DFT results

LDA gives Fe2NiB2 (space group P4/mbm) (remark: doubtful) a transverse speed of sound in a polycrystal of 4.158 km/s and an elastic Debye temperature of 693.8 K.
PBEsol gives Al5PAs2Sb2 (space group R3m) a transverse speed of sound in a polycrystal of 3.057 km/s and an elastic Debye temperature of 347.6 K.
PBEsol predicts that B19 NbPt has a transverse speed of sound in a polycrystal of 2.840 km/s and an elastic Debye temperature of 375.6 K.
SevenNet-0 (machine-learned potential) gives Cd2MgZn3Te6 (space group P1) a transverse speed of sound in a polycrystal of 1.521 km/s and an elastic Debye temperature of 159.7 K.
SevenNet-0 (machine-learned potential) predicts that Cu6Ag2Ge (space group Imm2) has a transverse speed of sound in a polycrystal of 1.733 km/s and an elastic Debye temperature of 243.1 K.
PET-OMAD-S (machine-learned potential) predicts that ZrSc7Sb4 (space group I-42m) has a transverse speed of sound in a polycrystal of 2.636 km/s and an elastic Debye temperature of 310.5 K.
PBEsol predicts that MoAl (space group Cmmm) has a transverse speed of sound in a polycrystal of 3.522 km/s and an elastic Debye temperature of 475.8 K.
SevenNet-l3i5 (machine-learned potential) predicts that Ir6SnGe (space group P4/nbm) has a transverse speed of sound in a polycrystal of 1.560 km/s and an elastic Debye temperature of 212.8 K.
PBEsol gives GaB4P4Sb (space group Imm2) a transverse speed of sound in a polycrystal of 4.938 km/s and an elastic Debye temperature of 669.1 K.
Stillinger-Weber (force field) predicts that CdHgZn2Te4 (space group Cm) has a transverse speed of sound in a polycrystal of 1.703 km/s and an elastic Debye temperature of 180.9 K.
SevenNet-0 (machine-learned potential) predicts that Rb2YScSe3S (space group Pm) has a transverse speed of sound in a polycrystal of 2.223 km/s and an elastic Debye temperature of 239.9 K.